First-principles data

[r2SCAN+rVV10] LiEuGdSe3 in C2/m: nearest neighbours (Li–Se) = 2.57 Å, nearest neighbours (Gd–Se) = 2.84 Å, nearest neighbours (Eu–Se) = 3.06 Å
[HSE06+D3] Sn4GaI6Br3Cl4 in P-3: theoretical band gap = 2.55 eV
[r2SCAN+rVV10] 1L-PtSe2/RhTe2: unrelaxed work of separation = 0.386 J/m², spacing = 3.079 Å, work function of the contact = 5.175 eV, change of vacuum level on adding the sheet = -0.240 eV
[GGA-PBEsol] WPt2 in Immm, +1% biaxial strain in the (001) plane: lowest optical phonon at the zone centre (negative if imaginary) = 106.7 cm⁻¹
[r²SCAN] Y6SbAs2P3 in C2/m: elastic constant (C46) = -8.7 GPa
[r²SCAN] (001)-oriented VIn8Sc7Se16 surface in C2/m: surface energy = 0.11 J/m²
[r²SCAN] Ir2CaSb2 in P4/nmm: bulk modulus = 128 GPa
[r²SCAN] InCuSrS3 in Cmcm: nearest neighbours (Cu–S) = 2.33 Å, nearest neighbours (In–S) = 2.65 Å, nearest neighbours (Sr–S) = 2.96 Å